Calculated properties

| crystal | space group | method | remark | total spin moment per formula unit [μB] |
|---|---|---|---|---|
| G-phase Zr₆Co₁₆Ge₇ | - | r²SCAN | - | 0.00 |
| Nb₂VC₃ | C2/m, no. 12 | r²SCAN | - | 0.00 |
| KGdPdO₃ | C2/m, no. 12 | r²SCAN | other calculations of this phase find no net moment | 7.00 |
| Lu₃AuO₆ | P1̄, no. 2 | r²SCAN | - | 0.00 |